Simulation summary

* CuMn2InSe4 (I-42m): r2SCAN+rVV10 vibrational entropy (50 K) 49.6 J/(mol K), vibrational entropy (100 K) 122.4 J/(mol K), vibrational entropy (200 K) 233.6 J/(mol K), vibrational entropy (298 K) 308.0 J/(mol K), vibrational entropy (600 K) 444.0 J/(mol K), vibrational entropy (1000 K) 544.8 J/(mol K)
* Hf4C2N (C2/m): DFT-r2SCAN energy above hull 96 meV/atom, cohesive energy 7.64 eV/atom, states at Fermi level 0.31 per eV per atom, unenhanced Sommerfeld coefficient 5.11 mJ/(mol K²), density 12.86 g/cm³, formation energy with spin-orbit coupling -1.143 eV/atom
* Pd2CrSe2 (Ibam): DFT-r2SCAN energy above hull 196 meV/atom, cohesive energy 3.66 eV/atom, states at Fermi level 0.30 per eV per atom, unenhanced Sommerfeld coefficient 3.55 mJ/(mol K²), density 8.24 g/cm³
* Ru2CoAl2 (I4/mmm), (101) face, 9.0 Å slab: PBEsol+DMFT electronic heat capacity coefficient γ 71.35 mJ/(mol K²)
* CaMgPd2Ga2 (P-3m1): DFT-r2SCAN energy above hull 11 meV/atom, cohesive energy 3.65 eV/atom, states at Fermi level 0.37 per eV per atom, unenhanced Sommerfeld coefficient 5.22 mJ/(mol K²), density 6.05 g/cm³
* La3Cu2CoO9 (P-3m1): r2SCAN+U energy above hull 41 meV/atom, states at Fermi level 0.05 per eV per atom, unenhanced Sommerfeld coefficient 2.0 mJ/(mol K²), density 7.29 g/cm³
* TaCo3 (R-3m): DFT-r2SCAN energy above hull 21 meV/atom, cohesive energy 5.62 eV/atom, states at Fermi level 0.75 per eV per atom, unenhanced Sommerfeld coefficient 7.08 mJ/(mol K²), density 12.54 g/cm³, formation energy with spin-orbit coupling -0.088 eV/atom [observed: TaCo3 (α, Cu3Au type, Pm-3m): density 12.25 g/cm³ (X-ray density, metastable phase, X-ray diffraction)]
* CoNi5Rh2 (I4/mmm): DFT-r2SCAN energy above hull 36 meV/atom, cohesive energy 4.83 eV/atom, states at Fermi level 0.98 per eV per atom, unenhanced Sommerfeld coefficient 18.56 mJ/(mol K²), density 10.02 g/cm³
* Sc5Hf3N8 (R-3m), element: N: r2SCAN, harmonic, at constant volume harmonic heat capacity at 298 K by r2SCAN 304 J/(mol K)
* BaH2TeO2F4 (Pmn21): DFT-r2SCAN isochoric heat capacity (50 K) 49 J/(mol K), isochoric heat capacity (100 K) 99 J/(mol K), isochoric heat capacity (200 K) 156 J/(mol K), isochoric heat capacity (298 K) 184 J/(mol K), isochoric heat capacity (600 K) 216 J/(mol K), isochoric heat capacity (1000 K) 229 J/(mol K)
* Pd8AuBi2 (Imm2): DFT-r2SCAN energy above hull 60 meV/atom, cohesive energy 3.86 eV/atom, states at Fermi level 0.52 per eV per atom, unenhanced Sommerfeld coefficient 13.4 mJ/(mol K²), density 12.76 g/cm³, formation energy with spin-orbit coupling -0.114 eV/atom
* non-crystalline As49Se51: r2SCAN+rVV10 (remark: a learned potential made the glass) vibrational entropy at 300 K 4.97 k_B per atom, zero-point energy 26.5 meV/atom
* Cu3GeO5 (P2/m): PET-OMat, harmonic, at constant volume, on a structure that the potential relaxed and DFT didn't harmonic heat capacity at 298 K by a learned potential 176.4 J/(mol K)
* Ni2RhPt (I4/mmm): DFT-r2SCAN energy above hull 23 meV/atom, cohesive energy 5.16 eV/atom, states at Fermi level 1.17 per eV per atom, unenhanced Sommerfeld coefficient 11.08 mJ/(mol K²), density 13.5 g/cm³, formation energy with spin-orbit coupling -0.054 eV/atom
* TaNiGe (Pnma), (001) face, 3.6 Å slab: PBEsol+DMFT electronic heat capacity coefficient γ 5.523 mJ/(mol K²)
* Ce6TaO12 (R-3): r2SCAN+U states at Fermi level 0.94 per eV per atom, unenhanced Sommerfeld coefficient 42.0 mJ/(mol K²), density 6.95 g/cm³, states at Fermi level with spin-orbit coupling 0.94 per eV per atom
* AgCrTe2 (R3m): r2SCAN+rVV10 isochoric heat capacity (50 K) 45.6 J/(mol K), isochoric heat capacity (100 K) 75.2 J/(mol K), isochoric heat capacity (200 K) 92.0 J/(mol K), isochoric heat capacity (298 K) 96.0 J/(mol K), isochoric heat capacity (600 K) 98.8 J/(mol K), isochoric heat capacity (1000 K) 99.6 J/(mol K)
* Ni12CuAl3 (P4/mmm): DFT-r2SCAN energy above hull 20 meV/atom, cohesive energy 4.71 eV/atom, states at Fermi level 0.64 per eV per atom, unenhanced Sommerfeld coefficient 24.0 mJ/(mol K²), density 8.08 g/cm³
* VMo2Mn5B2 (P4/mbm): DFT-r2SCAN energy above hull 158 meV/atom, cohesive energy 4.60 eV/atom, states at Fermi level 0.70 per eV per atom, unenhanced Sommerfeld coefficient 16.5 mJ/(mol K²), density 7.92 g/cm³
* beta-beryllium diiodide (BeI2): r2SCAN+rVV10 vibrational entropy (50 K) 25.2 J/(mol K), vibrational entropy (100 K) 52.8 J/(mol K), vibrational entropy (200 K) 89.7 J/(mol K), vibrational entropy (298 K) 115.2 J/(mol K), vibrational entropy (600 K) 164.4 J/(mol K), vibrational entropy (1000 K) 201.9 J/(mol K) [observed: BeI2 (phase not stated): standard entropy 121 J/(mol K) (298 K)]
* a-Ta80P20: DFT-r2SCAN (remark: a learned potential made the glass) vibrational entropy at 300 K 4.32 k_B per atom, zero-point energy 30.8 meV/atom
* Hf4MoIr3 (I4/mmm): DFT-r2SCAN energy above hull 3 meV/atom, cohesive energy 7.43 eV/atom, states at Fermi level 0.34 per eV per atom, unenhanced Sommerfeld coefficient 6.48 mJ/(mol K²), density 16.53 g/cm³, formation energy with spin-orbit coupling -0.877 eV/atom
* NbRh7 (Fm-3m): DFT-r2SCAN energy above hull 31 meV/atom, cohesive energy 5.82 eV/atom, states at Fermi level 0.97 per eV per atom, unenhanced Sommerfeld coefficient 18.24 mJ/(mol K²), density 11.97 g/cm³
* Pt7Ni (Fm-3m), under biaxial strain of -1% in the (001) plane: PBEsol+DMFT electronic heat capacity coefficient γ 32.144 mJ/(mol K²)